Calculated properties

rhombohedral Fe3Y in R-3m
functional: DFT-LDA
total magnetic moment per formula unit: 4.27 Bohr magnetons

orthorhombic Pt5Ba2Ge3 in Ibam
functional: DFT (r2SCAN)
total magnetic moment per formula unit: 0.00 Bohr magnetons

rhombohedral Y2CTe in R-3m
functional: DFT (r2SCAN)
total magnetic moment per formula unit: 0.00 Bohr magnetons

UAu2Si in Cmcm
functional: DFT (r2SCAN)
total magnetic moment per formula unit: 0.00 Bohr magnetons

ZrV2SnSe8 in C2
functional: HSE06+D3(BJ)
remark: another spin order may be lower
total magnetic moment per formula unit: 2.01 Bohr magnetons

triclinic Ti6Ca6GeF40 in P1
functional: r²SCAN+U
total magnetic moment per formula unit: 0.00 Bohr magnetons

sulvanite-type NbCu3Te4
functional: r²SCAN+rVV10
total magnetic moment per formula unit: 0.00 Bohr magnetons

triclinic W2LiNaN2F8 in P1
functional: DFT (PBE)
total magnetic moment per formula unit: 0.00 Bohr magnetons

CrO2 in Pbcn
functional: r²SCAN+rVV10
total magnetic moment per formula unit: 2.00 Bohr magnetons

Ca(BH4)2 in P-4m2
functional: DFT (r2SCAN)
total magnetic moment per formula unit: 0.00 Bohr magnetons

monoclinic RbN in C2/m
functional: r²SCAN+rVV10
total magnetic moment per formula unit: 0.00 Bohr magnetons

Sc5NbN6 in C2/m
functional: DFT (r2SCAN)
total magnetic moment per formula unit: 0.00 Bohr magnetons